First-principles data

HSE06+SOC run on InAlAs (In fraction 0.625)/GaAsSb (Sb fraction 0.9375) heterostructure, pseudomorphic on InP(001) finished: conduction band offset of GaAs0.0625Sb0.9375 with respect to In0.625Al0.375As = 0.497 eV, valence band offset of In0.625Al0.375As with respect to GaAs0.0625Sb0.9375 = -0.957 eV, calculated Eg(In0.625Al0.375As) = 1.15 eV, calculated Eg(GaAs0.0625Sb0.9375) = 0.688 eV
HSE06+SOC run on MgSTe (Te fraction 0.4375)/MgSeTe (Te fraction 0.1875) heterostructure, pseudomorphic on InP(001) finished: conduction band offset of MgSe0.8125Te0.1875 with respect to MgS0.5625Te0.4375 = -0.212 eV, valence band offset of MgS0.5625Te0.4375 with respect to MgSe0.8125Te0.1875 = 0.325 eV, calculated Eg(MgS0.5625Te0.4375) = 2.755 eV, calculated Eg(MgSe0.8125Te0.1875) = 2.869 eV
HSE06+SOC run on GaAs/ZnMgS (Zn fraction 0.25) heterostructure, pseudomorphic on GaAs(110) (remark: this method failed a lab check: barrier for electrons) finished: conduction band offset of Zn0.25Mg0.75S with respect to GaAs = 0.299 eV
HSE06+SOC run on In0.25Ga0.75As0.75Sb0.25/Al0.75Ga0.25As0.3125Sb0.6875 on InP(001) finished: conduction band offset of Al0.75Ga0.25As0.3125Sb0.6875 with respect to In0.25Ga0.75As0.75Sb0.25 = 0.742 eV, valence band offset of In0.25Ga0.75As0.75Sb0.25 with respect to Al0.75Ga0.25As0.3125Sb0.6875 = 0.0158 eV, calculated Eg(In0.25Ga0.75As0.75Sb0.25) = 0.534 eV, calculated Eg(Al0.75Ga0.25As0.3125Sb0.6875) = 1.29 eV
a dielectric-dependent hybrid+SOC run on Ba0.5Pb0.5Hf0.5Ti0.5O3/Ba0.5Sr0.5Zr0.75Sn0.25O3 heterostructure, pseudomorphic on Ba0.5Pb0.5Hf0.5Ti0.5O3(001) (remark: this method failed a lab check: barrier for electrons) finished: conduction band offset of Ba0.5Sr0.5Zr0.75Sn0.25O3 with respect to Ba0.5Pb0.5Hf0.5Ti0.5O3 = 1.48 eV
a dielectric-dependent hybrid+SOC run on BaSnO3/Sr0.5Pb0.5SnO3 heterostructure, pseudomorphic on Sr0.5Pb0.5SnO3(001) (remark: this method failed a lab check: barrier for electrons) finished: conduction band offset of Sr0.5Pb0.5SnO3 with respect to BaSnO3 = 0.888 eV
HSE06+SOC run on AlAs0.1875P0.8125/In0.875Ga0.125P on GaAs(110) finished: conduction band offset of In0.875Ga0.125P with respect to AlAs0.1875P0.8125 = 0.023 eV, valence band offset of AlAs0.1875P0.8125 with respect to In0.875Ga0.125P = -0.536 eV, calculated Eg(AlAs0.1875P0.8125) = 1.998 eV, calculated Eg(In0.875Ga0.125P) = 1.484 eV
HSE06+SOC run on InGaAs (In fraction 0.0625)/AlAs heterostructure, pseudomorphic on AlAs(001) finished: conduction band offset of AlAs with respect to In0.0625Ga0.9375As = 0.204 eV, valence band offset of In0.0625Ga0.9375As with respect to AlAs = 0.608 eV, calculated Eg(In0.0625Ga0.9375As) = 1.181 eV, calculated Eg(AlAs) = 1.992 eV
HSE06+SOC run on InPSb (Sb fraction 0.0625)/InP heterostructure, pseudomorphic on InP(110) finished: conduction band offset of InP with respect to InP0.9375Sb0.0625 = 0.0414 eV, valence band offset of InP0.9375Sb0.0625 with respect to InP = 0.221 eV, calculated Eg(InP0.9375Sb0.0625) = 1.12 eV, calculated Eg(InP) = 1.38 eV
HSE06+SOC run on AlGaN (Al fraction 0.375)/InGaN (In fraction 0.25) heterostructure, pseudomorphic on In0.125Ga0.875N(0001) finished: conduction band offset of In0.25Ga0.75N with respect to Al0.375Ga0.625N = -0.997 eV, calculated Eg(Al0.375Ga0.625N) = 3.64 eV, calculated Eg(In0.25Ga0.75N) = 2.29 eV
HSE06+SOC run on InGaP (In fraction 0.6875)/In0.875Ga0.125As0.75P0.25 heterostructure, pseudomorphic on InP(001) finished: conduction band offset of In0.875Ga0.125As0.75P0.25 with respect to In0.6875Ga0.3125P = -0.420 eV, valence band offset of In0.6875Ga0.3125P with respect to In0.875Ga0.125As0.75P0.25 = -0.301 eV, calculated Eg(In0.6875Ga0.3125P) = 1.329 eV, calculated Eg(In0.875Ga0.125As0.75P0.25) = 0.609 eV
a dielectric-dependent hybrid+SOC run on β-AlIn0.5Ga0.5O3/β-Al0.25Ga1.75O3 on β-Al0.25Ga1.75O3(−201) finished: conduction band offset of β-Al0.25Ga1.75O3 with respect to β-AlIn0.5Ga0.5O3 = -0.082 eV, calculated Eg(β-AlIn0.5Ga0.5O3) = 5.113 eV, calculated Eg(β-Al0.25Ga1.75O3) = 5.306 eV
a dielectric-dependent hybrid+SOC run on PbTi0.25Ge0.75O3/NaSbO3 on LSAT(001) (remark: this method failed a lab check: barrier for electrons) finished: conduction band offset of NaSbO3 with respect to PbTi0.25Ge0.75O3 = -0.950 eV
a dielectric-dependent hybrid+SOC run on PbZr0.5Sn0.5O3/LaSc0.5In0.5O3 heterostructure, pseudomorphic on KTaO3(001) (remark: this method failed a lab check: barrier for electrons) finished: conduction band offset of LaSc0.5In0.5O3 with respect to PbZr0.5Sn0.5O3 = 2.92 eV
HSE06+SOC run on ZnS0.625Se0.125Te0.25/ZnSe heterostructure, pseudomorphic on GaAs(001) finished: conduction band offset of ZnSe with respect to ZnS0.625Se0.125Te0.25 = -0.114 eV, valence band offset of ZnS0.625Se0.125Te0.25 with respect to ZnSe = 0.240 eV, calculated Eg(ZnS0.625Se0.125Te0.25) = 2.192 eV, calculated Eg(ZnSe) = 2.318 eV
HSE06+SOC run on In0.25Ga0.75As/In0.1875Al0.375Ga0.4375As0.75Sb0.25 on GaAs(001) finished: conduction band offset of In0.1875Al0.375Ga0.4375As0.75Sb0.25 with respect to In0.25Ga0.75As = 0.470 eV, valence band offset of In0.25Ga0.75As with respect to In0.1875Al0.375Ga0.4375As0.75Sb0.25 = -0.186 eV, calculated Eg(In0.25Ga0.75As) = 0.950 eV, calculated Eg(In0.1875Al0.375Ga0.4375As0.75Sb0.25) = 1.23 eV
a dielectric-dependent hybrid+SOC run on β-(Al0.375Ga0.625)2O3/β-(Al0.25Ga0.75)2O3 heterostructure, pseudomorphic on β-Ga2O3(−201) finished: conduction band offset of β-(Al0.25Ga0.75)2O3 with respect to β-(Al0.375Ga0.625)2O3 = -0.236 eV, calculated Eg(β-(Al0.375Ga0.625)2O3) = 5.731 eV, calculated Eg(β-(Al0.25Ga0.75)2O3) = 5.409 eV
HSE06+SOC run on ZnS0.375Te0.625/InP on InP(110) (remark: this method failed a lab check: barrier for electrons) finished: conduction band offset of InP with respect to ZnS0.375Te0.625 = -0.524 eV
HSE06+SOC run on AlGaSb (Al fraction 0.5625)/AlGaSb (Al fraction 0.4375) heterostructure, pseudomorphic on GaSb(001) finished: conduction band offset of Al0.4375Ga0.5625Sb with respect to Al0.5625Ga0.4375Sb = -0.0560 eV, valence band offset of Al0.5625Ga0.4375Sb with respect to Al0.4375Ga0.5625Sb = -0.0566 eV, calculated Eg(Al0.5625Ga0.4375Sb) = 1.23 eV, calculated Eg(Al0.4375Ga0.5625Sb) = 1.12 eV
HSE06+SOC run on ZnMgS (Zn fraction 0.625)/MgS heterostructure, pseudomorphic on GaAs(110) finished: conduction band offset of MgS with respect to Zn0.625Mg0.375S = 0.531 eV, valence band offset of Zn0.625Mg0.375S with respect to MgS = 0.732 eV, calculated Eg(Zn0.625Mg0.375S) = 3.269 eV, calculated Eg(MgS) = 4.532 eV
HSE06+SOC run on GaAs0.875Sb0.125/AlAs on GaAs(110) finished: conduction band offset of AlAs with respect to GaAs0.875Sb0.125 = 0.087 eV, valence band offset of GaAs0.875Sb0.125 with respect to AlAs = 0.809 eV, calculated Eg(GaAs0.875Sb0.125) = 1.073 eV, calculated Eg(AlAs) = 1.969 eV
HSE06+SOC run on GaAs0.3125P0.6875/Al0.1875Ga0.8125As on GaAs(001) finished: conduction band offset of Al0.1875Ga0.8125As with respect to GaAs0.3125P0.6875 = -0.0544 eV, valence band offset of GaAs0.3125P0.6875 with respect to Al0.1875Ga0.8125As = -0.0681 eV, calculated Eg(GaAs0.3125P0.6875) = 1.66 eV, calculated Eg(Al0.1875Ga0.8125As) = 1.53 eV
HSE06+SOC run on Si0.6875Ge0.3125/Si on Si0.75Ge0.25(001) finished: conduction band offset of Si with respect to Si0.6875Ge0.3125 = -0.252 eV, valence band offset of Si0.6875Ge0.3125 with respect to Si = 0.204 eV, calculated Eg(Si0.6875Ge0.3125) = 1.009 eV, calculated Eg(Si) = 0.961 eV
HSE06+SOC run on In0.25Al0.75As0.375Sb0.625/InAlAs (In fraction 0.875) heterostructure, pseudomorphic on InP(001) finished: conduction band offset of In0.875Al0.125As with respect to In0.25Al0.75As0.375Sb0.625 = -0.987 eV, calculated Eg(In0.25Al0.75As0.375Sb0.625) = 1.270 eV, calculated Eg(In0.875Al0.125As) = 0.600 eV
HSE06+SOC run on InAlN (In fraction 0.1875)/InGaN (In fraction 0.1875) heterostructure, pseudomorphic on GaN(0001) finished: conduction band offset of In0.1875Ga0.8125N with respect to In0.1875Al0.8125N = -0.863 eV, calculated Eg(In0.1875Al0.8125N) = 3.668 eV, calculated Eg(In0.1875Ga0.8125N) = 2.385 eV
HSE06+SOC run on InGaP (In fraction 0.4375)/AlGaAs (Al fraction 0.375) heterostructure, pseudomorphic on GaAs(001) finished: conduction band offset of Al0.375Ga0.625As with respect to In0.4375Ga0.5625P = 0.114 eV, valence band offset of In0.4375Ga0.5625P with respect to Al0.375Ga0.625As = -0.257 eV, calculated Eg(In0.4375Ga0.5625P) = 1.955 eV, calculated Eg(Al0.375Ga0.625As) = 1.812 eV
HSE06+SOC run on In0.375Al0.25Ga0.375As/GaAs0.3125Sb0.6875 on InP(001) finished: conduction band offset of GaAs0.3125Sb0.6875 with respect to In0.375Al0.25Ga0.375As = 0.319 eV, valence band offset of In0.375Al0.25Ga0.375As with respect to GaAs0.3125Sb0.6875 = -0.664 eV, calculated Eg(In0.375Al0.25Ga0.375As) = 0.997 eV, calculated Eg(GaAs0.3125Sb0.6875) = 0.652 eV
HSE06+SOC run on CdSTe (Te fraction 0.25)/In0.5Al0.1875Ga0.3125As0.5625P0.4375 heterostructure, pseudomorphic on InP(110) (remark: this method failed a lab check: barrier for electrons) finished: conduction band offset of In0.5Al0.1875Ga0.3125As0.5625P0.4375 with respect to CdS0.75Te0.25 = 0.216 eV
HSE06+SOC run on In0.375Al0.25Ga0.375As/In0.75Ga0.25As0.25P0.75 heterostructure, pseudomorphic on InP(110) finished: conduction band offset of In0.75Ga0.25As0.25P0.75 with respect to In0.375Al0.25Ga0.375As = -0.038 eV, valence band offset of In0.375Al0.25Ga0.375As with respect to In0.75Ga0.25As0.25P0.75 = 0.192 eV, calculated Eg(In0.375Al0.25Ga0.375As) = 0.955 eV, calculated Eg(In0.75Ga0.25As0.25P0.75) = 1.110 eV
HSE06+SOC run on AlAs/InGaAs (In fraction 0.1875) heterostructure, pseudomorphic on GaAs(001) finished: conduction band offset of In0.1875Ga0.8125As with respect to AlAs = -0.278 eV, valence band offset of AlAs with respect to In0.1875Ga0.8125As = -0.659 eV, calculated Eg(AlAs) = 1.971 eV, calculated Eg(In0.1875Ga0.8125As) = 1.035 eV